{"formula": "Sr6PbGeO2", "sg": "Cmcm", "case": "(121) surface", "xc": "RPBE", "adsorption energy of N by RPBE [eV]": 0.30}